Calculated properties

We ran DFT-r2SCAN on ZnGaSn in I4mm and found that its unscreened Drude plasma energy is 10.17 eV, its smallest principal Drude plasma energy ħω_p is 8.55 eV, its first (lowest) plasmon energy is 13.43 eV, its −ε1/ε2 at 633 nm is 2.6, its αs (opaque sample) is 9 % and its daylight transmission at 10 nm thickness is 10 %.
When ordered Mg0.25Zn0.75Se0.75Te0.25 in Amm2 (+3% isotropic strain within the (001) plane) is calculated with DD-r2SCANH, the theoretical bandgap is 2.6 eV.
We ran DFT-r2SCAN on Gd3CuSiS7 in P6_3 (at T = 300 K) and found that its cubic force at classical thermal amplitudes (% of harmonic) is 16, its 4ph percentage of the scattering rate of heat-carrying modes is 5 and its coherence contribution to lattice thermal conductivity in percent is 8.
When CsV2O4(IO3)3 in Ima2 is calculated with DFT-r2SCAN, the mean atomic volume is 16 Å³ per atom.
When Tl3Sc2US6 in C2/m is calculated with DFT-r2SCAN, the first-neighbor distance r(Sc–S) is 2.61 Å, the first-neighbor distance r(U–S) is 2.77 Å and the first-neighbor distance r(Tl–S) is 3.16 Å.
We ran r2SCAN+rVV10 and r2SCAN on BN in Fmm2 and found that its electron Fröhlich coupling constant is 0.437, its polaron binding energy for electrons is 78 meV, its polaron effective mass m*p (electron) is 0.52 m₀, its hole Fröhlich coupling constant is 0.566, its polaron binding energy Ep (holes) is 100 meV and its polaronic hole mass is 1.0 m₀.
When Zr2Rh3Sn2 in R3m is calculated with DFT-r2SCAN, the elastic stiffness C11 is 240 GPa, the elastic stiffness C12 is 139 GPa, the elastic stiffness C13 is 114 GPa, the elastic stiffness C33 is 245 GPa, the elastic stiffness C44 is 53.8 GPa and the elastic stiffness C14 is -18.4 GPa.
We ran DFT-r2SCAN on Nb3CrC4 in Pm-3m (+2% biaxial strain in the (001) plane, other dimensions held) and found that its net magnetic moment μ is 0.3 μB/atom.
We ran DFT-r2SCAN on Sr2Pt3ZnGa4 in P-4m2 and found that its average Bader charge of Sr is 1.43 e, its average Bader charge of Pt is -1.36 e, its average Bader charge of Zn is -0.04 e and its average Bader charge of Ga is 0.32 e.
We ran PET-OMAD-S (machine-learned potential) on RhAg3Cu4 in P2/m (+1.6% isotropic strain within the (001) plane) and found that its mean atomic volume is 14 Å³ per atom.
We ran r2SCAN with HSE06 band edges on Ba vacancy in Ba(N3)2 in P21/m (remark: further charges may be stable) and found that its transition level ε(0/-1) measured from the VBM is 0.08 eV, its transition level ε(0/-1) measured down from the CBM is 5.01 eV, its transition level ε(-1/-2) measured from the VBM is 0.83 eV and its transition level ε(-1/-2) measured down from the CBM is 4.26 eV.
When AlSbO3 in P2_12_12_1 is calculated with r2SCAN+rVV10, the energy above hull (E_hull) is 117 meV/atom, the E_coh is 5.32 eV/atom, the theoretical density is 4.32 g/cm^3 and the SOC-corrected formation energy is -2.291 eV/atom.
When YSi3 in I4/mmm (at T = 600 K) is calculated with DFT-r2SCAN (remark: metallic, and in good metals electrons carry most of the heat; by r2SCAN, their part is 19 W/(m K) at 300 K; the lattice part leaves out scattering by electrons, so may be too high), the lattice thermal conductivity along the a axis is 1.7 W/(m·K), the κ_lat (b axis) is 1.7 W/(m·K) and the lattice part of the thermal conductivity along c is 1.8 W/(m·K).
When In2AlN3 in P-3m1 (-2.4% biaxial strain in the (0001) plane, other dimensions held) is calculated with r2SCAN0, the theoretical direct band gap is 3.689 eV.
When CuAlSiSe4 in I-4 is calculated with PET-MAD-S 1.6 (machine-learned potential), the lowest optical-branch frequency at the BZ center (negative for an imaginary mode) is 72.30 cm⁻¹, the orientation-averaged phonon thermal conductivity at room temperature is 5.683 W/(m·K), the lattice thermal conductivity perpendicular to the c axis at room temperature is 5.282 W/(m·K), the lattice thermal conductivity in the c direction at room temperature is 6.486 W/(m·K) and the mean κ_lat of the monoisotopic crystal at room temperature is 5.770 W/(m·K).
We ran DFT-r2SCAN on CoPdSb4 in P2/m and found that its elastic stiffness C44 is 42.8 GPa, its elastic stiffness C55 is 78.1 GPa, its elastic stiffness C66 is 68.6 GPa, its elastic stiffness C15 is -7.9 GPa, its elastic stiffness C25 is -7.2 GPa and its elastic stiffness C35 is 6.7 GPa.